At the DFT (r2SCAN) level, SrTiGeO₅ (space group No. 9) shows a cell volume of 409.3 Å³, a number of formula units Z of 4 and a volume per atom of 12.79 Å³.

According to DFT (r2SCAN), fluorite HfH₂ (space group No. 225) has a unit cell volume of 104.5 Å³, a number of formula units Z of 4 and a volume per atom of 8.705 Å³.